DFT results

| formula | space group | theory | result |
|---|---|---|---|
| rhombohedral In₂AuTe | R-3m | r2SCAN+rVV10 | resistivity times mean free path along worst axis 14.6 ×10⁻¹⁶ Ω m² |
| tetragonal In₈PtSc₂ | P4/mmm | DFT (r2SCAN) | resistivity times mean free path along worst axis 30.7 ×10⁻¹⁶ Ω m² |
| tetragonal Ga₆PdLa | P4/mmm | DFT (r2SCAN) | resistivity times mean free path along worst axis 30.8 ×10⁻¹⁶ Ω m² |
| rhombohedral Pt₇Ca₃Si₂ | R-3m | DFT (r2SCAN) | resistivity times mean free path along worst axis 26.2 ×10⁻¹⁶ Ω m² |
| hexagonal Al₅InCa₅ | P-6m2 | DFT (r2SCAN) | resistivity times mean free path along worst axis 27.7 ×10⁻¹⁶ Ω m² |
| Au5ZnSb | P4/mmm | DFT (r2SCAN) | resistivity times mean free path along worst axis 10.9 ×10⁻¹⁶ Ω m² |
| tetragonal InZn₄Au₃La₂ | P-4m2 | DFT (r2SCAN) | resistivity times mean free path along worst axis 29.7 ×10⁻¹⁶ Ω m² |
| orthorhombic IrRh₂Mo | Amm2 | DFT (r2SCAN) | resistivity times mean free path along worst axis 10.3 ×10⁻¹⁶ Ω m² |
| TiPd12Au3 | P4/mmm | DFT (r2SCAN) | resistivity times mean free path along worst axis 13.5 ×10⁻¹⁶ Ω m²; spin polarisation of current 5 % |
| orthorhombic Ru₂CeCP | Cmcm | DFT (r2SCAN) | resistivity times mean free path along worst axis 48.7 ×10⁻¹⁶ Ω m² |
| orthorhombic AlNi₂Sc₂ | Immm | DFT (r2SCAN) | resistivity times mean free path along worst axis 37.2 ×10⁻¹⁶ Ω m² |
| orthorhombic Al₈Ga₃La₃ | Immm | DFT (r2SCAN) | resistivity times mean free path along worst axis 26.0 ×10⁻¹⁶ Ω m² |
| tetragonal EuCe₂S₂F₄ | I4/mmm | DFT (r2SCAN) | resistivity times mean free path along worst axis 907 ×10⁻¹⁶ Ω m²; spin polarisation of current -16 % |
| SrMo6Se8 | R-3 | DFT (r2SCAN) | resistivity times mean free path along worst axis 70.6 ×10⁻¹⁶ Ω m² |
| rhombohedral Sc₈SbAs₃Te₄ | R-3m | DFT (r2SCAN) | resistivity times mean free path along worst axis 39.7 ×10⁻¹⁶ Ω m² |
| hexagonal InAg₂Ca | P6₃/mmc | DFT (r2SCAN) | resistivity times mean free path along worst axis 16.7 ×10⁻¹⁶ Ω m² |